We ran SevenNet-l3i5+D3(BJ) (machine-learned potential) on cadmium(II) fluoride (space group P3̄m1, trigonal) and found that its volume of the unit cell (Z = 3) is 122.1 Å³. We ran BEEF-vdW on MgCd4S5 (space group Imm2) and found that its volume of the unit cell is 517.4 Å³ and its number of formula units Z is 2. When V₂CN (space group P4/mmm, tetragonal) is calculated with DFT-PBE, the volume of the unit cell (4 atoms) is 35.42 Å³. When β-tin(II) sulfide (space group Cmcm, orthorhombic) is calculated with rev-vdW-DF2, the volume of the unit cell (Z = 4) is 193.0 Å³ and the volume per atom is 24.13 Å³. We ran DFT-PBEsol on MoMgN₂ (space group P6₃mc, hexagonal) and found that its volume of the unit cell (8 atoms) is 85.57 Å³ and its volume per atom is 10.70 Å³. When BaMg2AlSb3 (space group C2/m) is calculated with r2SCAN+rVV10, the volume of the unit cell (Z = 4) is 910.6 Å³ and the volume per atom is 32.52 Å³. We ran DFT (r2SCAN) on Mn2Fe3Ga3 (space group Cm) and found that its volume of the unit cell is 210.4 Å³ and its number of atoms in the cell is 16. We ran DFT (LDA) on tantalum(IV) sulfide (space group R3̄m, rhombohedral) and found that its volume of the unit cell (hexagonal axes, 9 atoms) is 166.3 Å³. When AuAg (space group R-3m) is calculated with BEEF-vdW, the volume of the unit cell (hexagonal axes) is 111.2 Å³ and the number of formula units Z is 3. We ran DFT (r2SCAN) on Ga₃Mn₃Mg₄ (space group P6₃/mmc, hexagonal) and found that its volume of the unit cell (Z = 2) is 348.8 Å³. When InScN₂ (space group Fd3̄m, cubic) is calculated with DFT-PBEsol, the volume of the unit cell is 758.8 Å³ and the number of formula units Z is 16. When SnMo₃S₇Se (space group P3m1, trigonal) is calculated with GFN1-xTB (tight binding) (remark: doubtful: it relaxed to a cell whose proportions differ from the given one's by over 8%), the volume of the unit cell is 212.6 Å³ and the number of atoms in the cell is 12.